Within revTPSS, infinite-layer LaNiO2 is found to have an isotropic modulus of rigidity of 72.6 GPa, a Young's modulus (isotropic average) of 189 GPa, a Poisson coefficient ν in the isotropic approximation of 0.301, an elastic stiffness constant C11 of 319 GPa, an elastic stiffness constant C12 of 127 GPa and an elastic stiffness constant C13 of 77.9 GPa.

Within r2SCAN+rVV10, Pbam Ru5Si3(110) on Cmm2 V2MoO8(010) is found to have a smallest cross-interface atomic separation of 1.71 Å and an interface dipole of -1.27 eV.

A chromium atom occupying a zinc lattice site (Cr_{Zn}) in ordered Cd0.5Zn0.5Se in P3m1 (in the growth that favours it most) was studied in r2SCAN+rVV10 with HSE06 band edges, where its formation energy (charge +2, Fermi level at VBM) equals 0.39 eV, its formation energy (charge +1, Fermi level at VBM) equals 0.19 eV, its formation energy (charge 0, Fermi level at VBM) equals 0.72 eV and its formation energy (charge -1, Fermi level at VBM) equals 2.48 eV.

Within r2SCAN with spin–orbit coupling, RbK2LuV2O8 in P-3m1 is found to have a valence-band spin splitting Δ_v of 0.00 meV, a linear spin-splitting coefficient for holes of 0.00 eV Å, a CB spin splitting of 0.00 meV and a coefficient α of the linear-in-k spin splitting in the conduction band of 0.00 eV Å.

Within WC, NaHg in Pm-3m is found to have a mean density of states in a window of roughly ±0.2 eV centred on E_F of 0.414 states/eV per atom and a mean Fermi velocity ⟨v_F⟩ of 10.60 10⁵ m/s.

MoRuSi in Pnma was studied in DFT (r2SCAN), where its absorption cross section per unit volume of a small sphere in water from 400 to 700 nm equals 11 μm²/μm³ and its absorption cross section per unit volume of a small sphere in water from 700 to 1350 nm equals 3.5 μm²/μm³.

Within DFT (r2SCAN), ZrSnO4 in Cmmm (at 4 GPa) is found to have a volume of 12.3 A^3/atom.

Within r2SCAN+rVV10, LaRhSb in I41md is found to have an imaginary part of the dielectric constant due to interband transitions at 0.5 eV of 40, an imaginary part of the dielectric constant due to interband transitions at 0.75 eV of 26, an imaginary part of the dielectric constant due to interband transitions at 1 eV of 18, an imaginary part of the dielectric constant due to interband transitions at 1.25 eV of 24, an imaginary part of the dielectric constant due to interband transitions at 1.5 eV of 19 and an imaginary part of the dielectric constant due to interband transitions at 2 eV of 16.

Within DFT (r2SCAN), V4W3Cr2 in C2/m is found to have a mean Bader atomic volume of vanadium of 10.8 Å^3, a mean Bader atomic volume of tungsten of 18.5 Å^3 and a mean Bader atomic volume of chromium of 12.3 Å^3.

CaLa2Bi2 in P4/mbm was studied in r2SCAN+rVV10, where its main component V_zz of the EFG tensor at Ca equals -0.87 ×10²¹ V/m², its (V_xx − V_yy)/V_zz at the Ca site equals 0.00, its absolute value of the nuclear quadrupole coupling constant of calcium equals 0.856 MHz, its highest nuclear quadrupole resonance frequency of calcium equals 0.184 MHz, its main component V_zz of the EFG tensor at La equals -7.45 ×10²¹ V/m² and its (V_xx − V_yy)/V_zz at the La site equals 0.45.

Within r2SCAN+SOC, Pb2CaSbBr2Cl in P4/mmm is found to have a mean density of states in a window of roughly ±0.2 eV centred on E_F of 0.131 states/eV per atom.

Within DFT (r2SCAN), Ca8MgPd2 in C2/m is found to have a spectral extent of optical hyperbolicity of 0.00 eV and a ⟨ε_2^inter⟩ (800–2500 nm) of 36.